First-principles data

When Co8(PO4)4BrF3 (space group P1) is calculated with r2SCAN+U, the enthalpy of formation is -2.01 eV/atom.

When LaGa0.25Sc0.75O3/SrTiO3 on SrTiO3(001) is calculated with a dielectric-dependent hybrid + SOC, the VBM of LaGa0.25Sc0.75O3 relative to SrTiO3 is -0.194 eV, the computed band gap Eg of LaGa0.25Sc0.75O3 is 6.405 eV and the computed band gap Eg of SrTiO3 is 3.447 eV.

We ran r²SCAN on CuSn2 (space group Fm-3m) (remark: doubtful) and found that its density of states N(E) averaged over approximately EF ± 0.2 eV is 0.472 states/eV per atom and its average electron speed at the Fermi level is 11.16 10⁵ m/s.

When the strontium iron oxide Sr4Fe6O13 (space group Iba2) is calculated with r2SCAN+U, the enthalpy of formation is -2.23 eV/atom.

When the Co-Fe-Ni compound CoFe3Ni4 (space group P4/mmm) is calculated with EAM (force field) (remark: without LO-TO splitting), the top zone-centre optical mode is 306 cm^-1.

When the ytterbium cadmium antimonide YbCd2Sb2 (space group P-3m1) is calculated with r2SCAN+rVV10, the ε2^inter(3 eV) is 24 and the ε2^inter(5 eV) is 8.7.

We ran r²SCAN on Ba5YO6 (space group C2/m) and found that its B0 is 82 GPa.

We ran r²SCAN on SrLaON (space group Pmma) and found that its magnitude of the La quadrupole coupling constant is 57.5 MHz, its frequency of the uppermost La NQR line is 11.8 MHz, its Vzz at the O nucleus is -0.53 ×10²¹ V/m², its EFG asymmetry parameter η at the O site is 0.74, its magnitude of the O quadrupole coupling constant is 0.329 MHz and its frequency of the uppermost O NQR line is 0.091 MHz.

When Br2F5 (space group P-1) is calculated with HSE06, the computed smallest direct band-gap energy Eg,dir is 2.49 eV and the computed band gap with SOC is 2.46 eV.

When Tl3SbSe3 (space group P213) is calculated with r2SCAN+rVV10, the bandgap pressure coefficient αP is -64.0 meV/GPa, the computed derivative of the band gap with respect to ln V is 1.57 eV, the computed aV (lowest direct gap) is 1.52 eV and the bulk modulus (K) is 24.5 GPa.

When the barium manganese niobium oxide Ba2MnNbO6 (space group Pnma) is calculated with HSE06, the computed smallest direct band-gap energy Eg,dir is 3.01 eV.

When the copper manganese selenide CuMn5Se8 (space group F-43m) is calculated with r2SCAN + SOC, the spin magnetisation is 0.78 T.